{"compound": "ZnAlAsSe", "space_group": "R3m", "method": "DFT-HSE06", "HSE06 hole complexity factor": 1.1, "smallest principal hole effective mass (HSE06) [mₑ]": 0.38, "largest eigenvalue of the HSE06 hole effective mass tensor [mₑ]": 1.53, "minimum same-k energy spacing between the topmost valence band and the next near the valence band maximum in HSE06 [eV]": 0.08, "assured HSE06 complexity factor for holes": 1.1, "assured m*_DOS,h (HSE06) [mₑ]": 0.53}